{"formula": "ZrCu6Ga6", "sg": "Immm", "xc": "DFT-r2SCAN", "average Bader volume per Zr atom [Å³]": 15.1, "average Bader volume per Cu atom [Å³]": 12.6, "average Bader volume per Ga atom [Å³]": 15.0}
{"formula": "Ca8Bi4H2O", "sg": "I4/mmm", "xc": "HSE06 with spin-orbit coupling", "HSE06 direct–fundamental gap difference including SOC [eV]": 0.18, "SOC-induced band gap narrowing (HSE06) [eV]": 0.47}